Ti3O (P-31c), dilute Mn solute / r2SCAN (remark: it replaces Ti) / E<sub>sol</sub> at the solubility limit 1.11 eV / solute relaxation volume -1.1 Å³ per solute atom / magnetic moment of the solute atom 3.4 μ_B
Pt<sub>2</sub>Te<sub>3</sub> (No. 166), isolated Mn solute atom / r2SCAN+rVV10 (remark: it replaces Pt) / E<sub>sol</sub> at the solubility limit 1.12 eV / solute relaxation volume -0.1 Å³ per solute atom / magnetic moment of the solute atom 3.6 μ_B
NiSi<sub>2</sub> (No. 225), isolated Sb solute atom / r2SCAN (remark: it replaces Si) / E<sub>sol</sub> at the solubility limit 1.98 eV / solute relaxation volume 14.4 Å³ per solute atom
Pt<sub>5</sub>Co<sub>4</sub> (No. 139), isolated Si solute atom / r2SCAN (remark: it replaces Pt) / E<sub>sol</sub> at the solubility limit 0.77 eV / solute relaxation volume -3.6 Å³ per solute atom
IrO2 (P42/mnm), dilute Ru solute / r2SCAN (remark: it replaces Ir) / E<sub>sol</sub> at the solubility limit -0.01 eV / solute relaxation volume -0.8 Å³ per solute atom
Ga<sub>2</sub>NiY (No. 63), isolated Mn solute atom / r2SCAN (remark: it replaces Ga) / E<sub>sol</sub> at the solubility limit 0.43 eV / solute relaxation volume 2.0 Å³ per solute atom / magnetic moment of the solute atom 3.8 μ_B
YSi<sub>2</sub> (No. 191), dilute point defect B<sub>Si</sub> / r2SCAN / E<sub>sol</sub> at the solubility limit 0.48 eV / solute relaxation volume -10.1 Å³ per solute atom / strongest impurity–vacancy binding energy (vacancy on a neighbouring site) -0.70 eV
Ti4CN3 (Pm-3m), dilute Si solute / r2SCAN (remark: it replaces Ti) / E<sub>sol</sub> at the solubility limit 2.35 eV / solute relaxation volume -2.6 Å³ per solute atom
Pd<sub>3</sub>Si (No. 62), dilute point defect B<sub>Si</sub> / r2SCAN / E<sub>sol</sub> at the solubility limit 0.25 eV / solute relaxation volume -6.2 Å³ per solute atom
Hf3Al3C5 (P63/mmc), dilute Ag solute / r2SCAN (remark: it replaces Al) / E<sub>sol</sub> at the solubility limit 2.73 eV / solute relaxation volume 6.3 Å³ per solute atom
tetragonal perovskite RuSrO<sub>3</sub> (No. 140), isolated Y solute atom / r2SCAN (remark: it replaces Ru) / E<sub>sol</sub> at the solubility limit 0.58 eV / solute relaxation volume 14.9 Å³ per solute atom
AlB2-type YB<sub>2</sub>, isolated Cu solute atom / r2SCAN (remark: it replaces B) / E<sub>sol</sub> at the solubility limit 1.59 eV / solute relaxation volume 9.4 Å³ per solute atom / strongest impurity–vacancy binding energy (vacancy on a neighbouring site) 0.71 eV